Formula, Symmetry, Case, Theory, Remark, Result
C9H9N3O6, P-1, -, r2SCAN+rVV10, -, energy above the hull (EAH) 393 meV per atom; atomization energy per atom 4.82 eV per atom; D_calc 1.68 g/cm3
Cu5 Rh1, P2/m, -, DFT-PBEsol, -, Rh-site bond length averaged over the 12 nearest neighbours 2.571 Å
Mn6FeCo, P4/mmm, -, DFT-r2SCAN, -, vibrational Helmholtz free energy at 50 K 37 meV per atom; vibrational Helmholtz free energy at 100 K 35 meV per atom; vibrational Helmholtz free energy at 200 K 21 meV per atom; vibrational Helmholtz free energy at 298 K -4 meV per atom; vibrational Helmholtz free energy at 600 K -121 meV per atom; vibrational Helmholtz free energy at 1000 K -335 meV per atom
Mn2 Se6 Ta1, C2/m, -, r2SCAN+rVV10, -, net moment μ_net of the free-standing layer 6.87 μB per formula unit; monolayer thickness between outermost atomic centers 3.07 Å; interlayer distance in the bulk crystal 5.98 Å; minimum interlayer atom–atom distance 3.61 Å
Hf5 N10 Y4, C2/m, (510)-oriented surface, DFT-r2SCAN, -, work function 2.09 eV
Pd2 Sb2 Sr1, P2_1/m, -, DFT-r2SCAN, -, ε2 at 3 eV excluding the intraband (Drude) term 6.6; ε2 at 5 eV excluding the intraband (Drude) term 7.2
Cu2 S3 Se1 Si1, P1, -, DFT-r2SCAN, -, lowest q = 0 optical phonon frequency ν_opt (minus sign if imaginary) 89.56 1/cm
MoxW1−xS2 (x = 0.897), R3m, configurationally random alloy, DFT-HSE06, -, "band gap from the valence band maximum to the conduction band edge near k = (0.18, 0.18, 0) 1.51 eV"
LiCrV4O12, C2/c, -, r2SCAN+U, -, D_calc 3.89 g/cm3; energy relative to competing phases 19 meV per atom
Pd1 S4 Sc6, Cmcm, -, DFT-r2SCAN, -, R(450 nm) 31 %; R(550 nm) 48 %; R(633 nm) 56 %; R(650 nm) 56 %
dicobalt trisulfate, R-3c, -, r2SCAN+U, -, valence-band separation Ev1 − Ev2 within the VBM spin channel 0.14 eV
Ag1 O14 P4 V2, P-1, -, DFT-r2SCAN, -, mean atomic volume 12.2 A^3/atom
ilmenite-type calcium metastannate, -, -, DFT-r2SCAN, -, net magnetization 0.00 Bohr magnetons per atom
perovskite gadolinium orthogallate, -, -, DFT-r2SCAN, -, vibrational Helmholtz free energy at 50 K 61 meV per atom; vibrational Helmholtz free energy at 100 K 60 meV per atom; vibrational Helmholtz free energy at 200 K 50 meV per atom; vibrational Helmholtz free energy at 298 K 33 meV per atom; vibrational Helmholtz free energy at 600 K -57 meV per atom; vibrational Helmholtz free energy at 1000 K -233 meV per atom
Ga1 La1 Pd1 Si1, Cmcm, -, DFT-PBEsol, -, bulk modulus B0 101 GPa
Fe11 O24 Ti5, P1, -, r2SCAN+U, -, net magnetization 0.50 Bohr magnetons per atom
Sb1 Sc6 Sn2, P-62m, -, DFT-r2SCAN, -, net magnetization 0.63 Bohr magnetons per atom
La2Ir4ZnP3, P-4m2, -, DFT-r2SCAN, -, bulk modulus B0 181 GPa
ZrRhIn2, Cmcm, -, DFT-r2SCAN, -, stiffness coefficient c11 135 GPa; stiffness coefficient c12 95.0 GPa; stiffness coefficient c13 96.3 GPa; stiffness coefficient c22 151 GPa; stiffness coefficient c23 84.5 GPa; stiffness coefficient c33 148 GPa
C18H8F16I2N4, P-1, -, r2SCAN+rVV10 shifted to the HSE06 gap, -, optical absorption edge at 1 μm⁻¹ (direct transitions only) 3.31 eV; calculated absorption threshold measured from the band-gap energy 0.06 eV; optical absorption edge at 10 μm⁻¹ (direct transitions only) 3.67 eV; optical absorption coefficient for vertical transitions at a wavelength of 589 nm 0.00 per μm; ideal solar cell efficiency for a 0.5 μm thick absorber with direct absorption only 1.3 %
As3 Br1 O6 Pb2, P2_1/m, -, DFT-r2SCAN, -, first-neighbor distance r(As–O) 1.74 Å; first-neighbor distance r(Pb–O) 2.32 Å; first-neighbor distance r(Pb–Br) 3.33 Å
rammelsbergite (NiAs2), Pnnm, -, DFT-r2SCAN, -, electron-phonon interaction constant λel-ph 0.23; partial λ of the lowest three phonon branches relative to λ_tot 31 %; SC transition temperature (Tc) 0.00 K; anisotropic superconducting transition temperature 0.00 K; electronic specific heat coefficient γ including electron-phonon enhancement 3.7 mJ/(K² mol of formula units); density of states at the Fermi level for both spins 0.43 per eV per atom
B1 Ba2 Cl1 N2, R-3m, -, DFT-r2SCAN, -, in-plane (ab) hole effective mass 4.0 m₀; mh* (∥ c) 21 m₀
Im-3m V(110) on Pnma MoO3(100), -, -, r2SCAN+rVV10, this method failed a lab check: work of separation, work of separation 3.98 J/m^2
Ag1 Mo1, P2_1/m, -, DFT-r2SCAN, -, unit-cell parameter a 2.738 Å; unit-cell edge length b 4.079 Å; unit-cell parameter c 5.919 Å; D_calc 10.28 g/cm3; mean nearest-neighbour distance 2.644 Å; β (conventional cell) 94.84 deg
Rh(001) on ThO2(110) (fluorite structure), -, -, r2SCAN+rVV10, -, interfacial distance 2.20 Å
Cu1 Mg1 Nb1 Ni1, F-43m, -, DFT-PBEsol, -, bulk modulus B0 148 GPa
Cu1 Fe5 O24 P6, R3, -, r2SCAN+U, -, energy above the hull (EAH) 58 meV per atom; D_calc 3.57 g/cm3
La2AgP2O, C2/m, at 600 K, DFT-r2SCAN, -, phonon thermal conductivity (κph) 1.5 W/mK; monoisotopic lattice thermal conductivity 1.5 W/mK; κL at 100 nm grain size 1.2 W/mK; lattice component of thermal diffusivity 0.76 mm²/s; volumetric heat capacity at constant volume 1.91 MJ/(m³ K); heat-capacity-weighted anharmonic linewidth-to-frequency ratio in percent 5.0
La3 Mg1 N3, P4/mmm, -, DFT-r2SCAN, -, average interband ε₂ between 800 and 2500 nm 7.8
Pt1 Si2 Ti1, Pmn2_1, "(010)-oriented surface, 16.7-Å-thick slab", DFT-r2SCAN, -, mean nearest-neighbour distance 2.504 Å; film thickness (nucleus to nucleus) 15.79 Å; minimum interatomic distance 2.346 Å
Hg4SSe2Te, P4mm, -, DFT-HSE06, -, calculated band gap 0.00 eV